Calculated properties

Crystal  Space group  Theory  Result
Ga3NAs2  I-4m2  r2SCANh  cell volume V (12 atoms) 218.7 Å³
WMo3S6Te2  P3m1  r2SCAN+rVV10  cell volume 237.7 Å³; number of formula units Z 1
LaGdLu2Co4Si4  Imm2  MACE-MPA-0 (machine-learned potential)  conventional cell volume (24 atoms) 426.5 Å³; volume per atom 17.77 Å³
Mg6Cu2In  P-62m  r²SCAN  cell volume (9 atoms) 172.9 Å³; volume per atom 19.21 Å³